Simulation summary

compound & symmetry & system & experimental value & method & remark & result \\
\hline
rhombohedral Fe17Y2 & R-3m & - & Fe17Y2 (Th2Ni17 type, P63/mmc): density = 7.266 g/cm³ (X-ray density) & r²SCAN & - & shear modulus 72.9 GPa; Young's modulus 186 GPa; Poisson ratio 0.28; density 7.16 g/cm³; hydrostatic bulk modulus 138 GPa; universal anisotropy index 0.02 \\
(10-10) D019 Ir3W surface & - & top layer 2 Ir, then WIr & - & r²SCAN & - & surface energy 3.07 J/m2 \\
CsGaI6U & P-31c & - & - & r2SCAN+U & - & quadrupole coupling size (Ga) 0.786 MHz; highest NQR line (Ga) 0.437 MHz; field gradient Vzz (I) -14.7 ×10²¹ V/m²; field gradient's asymmetry (I) 0.73; quadrupole coupling size (I) 244 MHz; highest NQR line (I) 67.4 MHz \\
C13H12Cl2N2OZn & P-1 & - & - & HSE06+D3 & doubtful & hole mass (harmonic mean over directions) 6.596 m_e \\
(1 1 2) CaP3Pd4 surface & P4/mmm & - & - & the study of adsorption in HSE06+D4 (starting from r2SCAN's structures) & - & adsorption energy of O by HSE06+D4 0.03 eV \\
TbRh2Si2 & I4/mmm & (105) surface & - & r²SCAN & - & work function 3.92 eV \\
F6InNb & Fm-3m & - & - & SevenNet-0 (machine-learned potential) & - & lowest optical phonon at the zone centre (negative if imaginary) 22.93 cm⁻¹ \\
AgCuIn2S4 & I-4 & - & - & HSE06 with spin–orbit coupling & - & undoped Seebeck coefficient (900 K) -484 μV/K \\
columbite-type tin(IV) oxide & - & temperature: 300 & SnO2 (P42/mnm): thermal conductivity = 30.3 W/(m K) (ceramic, 311 K, 98% SnO2, bulk density 6.62 g/cm3) & Boltzmann equation in r2SCAN & - & mean lattice thermal conductivity at 300 K by the Boltzmann equation in r2SCAN 27.99 W/(m K); lattice thermal conductivity in r2SCAN at 300 K in the worst direction 25.1 W/(m K); ratio of the best direction's lattice thermal conductivity to the worst's at 300 K by the Boltzmann equation in r2SCAN 1.24; mean width of the phonons, as a share of their frequency, at 300 K by the Boltzmann equation in r2SCAN 0.70 %; share of the lattice thermal conductivity that is tunnelling between modes at 300 K by the Boltzmann equation in r2SCAN 0.95 % \\
Al5CuHf & P4/mmm & - & - & r²SCAN & - & unscreened plasma energy of free electrons 6.20 eV; least unscreened plasma energy over polarisations 5.53 eV; lowest plasmon 16.28 eV; plasmonic quality −ε1/ε2 at 633 nm 0.14; sunlight absorbed by an opaque piece 36 %; daylight through a 10 nm film 21 % \\
BrInO3Sr2 & P4/nmm & - & - & r2SCAN+rVV10 & - & nearest neighbours (In–O) 2.07 Å; nearest neighbours (Sr–O) 2.34 Å; nearest neighbours (In–Br) 3.19 Å \\
AgIn3P2Te2 & P-4m2 & electrons in the conduction band & - & HSE06 with spin–orbit coupling & - & highest power factor over relaxation time (300 K) 1.1 ×10¹⁰ W/(m K² s); highest power factor over relaxation time (600 K) 4.1 ×10¹⁰ W/(m K² s); highest power factor over relaxation time (900 K) 12 ×10¹⁰ W/(m K² s) \\
Ga6Ti5V & Immm & - & - & r²SCAN & - & resistivity times mean free path along worst axis 25.6 ×10⁻¹⁶ Ω m² \\
β-hafnium oxyphosphate & - & temperature: 300 K & - & r²SCAN & - & frequency below which heat is carried (50%) 61 cm-1; frequency below which heat is carried (90%) 175 cm-1 \\
Ti4Cr3N7 & I4mm & - & - & SevenNet-l3i5 (machine-learned potential) & not the ground state & shear modulus (Hill average) 107.0 GPa; Young's modulus (Hill average) 282.4 GPa; elastic constant C11 433.9 GPa; elastic constant C12 231.4 GPa; elastic constant C13 147.2 GPa; elastic constant C33 436.5 GPa \\
SrYB12 & P4/mmm & - & - & r²SCAN & - & formation energy -0.51 eV/atom \\